DFT results

- RbAgCl2 in P4/nmm: MS-B86bl volume of the unit cell 260.8 Å³, number of atoms in the cell 8
- B1 hafnium(III) nitride: GGA-PBEsol volume of the unit cell (Z = 4) 90.52 Å³
- PbSi3Ge4 in P3m1: GFN1-xTB (tight binding) volume of the unit cell 203.8 Å³, number of formula units Z 1
- B1 zirconium(IV) carbide: LDA volume of the unit cell (8 atoms) 99.41 Å³, volume per atom 12.43 Å³
- Zr2IrN2 in I4/mmm: r²SCAN volume of the unit cell 126.6 Å³, number of formula units Z 2, volume per atom 12.66 Å³
- Sr2Pt4AlGe3 in P-4m2: r²SCAN volume of the unit cell 195.9 Å³, number of formula units Z 1, volume per atom 19.59 Å³
- Zr2InC in R3m: mBEEF volume of the unit cell (hexagonal axes, Z = 3) 218.4 Å³
- WNi2 in Immm: r²SCAN volume of the unit cell (6 atoms) 72.65 Å³
- Y2ZrN3 in P-3m1: GGA-PBEsol volume of the unit cell 79.72 Å³, number of atoms in the cell 6
- LiGePSe in R3m: OFR2 volume of the unit cell (hexagonal axes, Z = 3) 253.3 Å³
- Y2Sc3N5 in R-3m: PET-OMAD-S (machine-learned potential) volume of the unit cell (hexagonal axes) 371.3 Å³, number of atoms in the cell 30, volume per atom 12.38 Å³
- HgAlPSe in Pca2_1: r2SCAN+rVV10 volume of the unit cell 381.3 Å³, number of formula units Z 4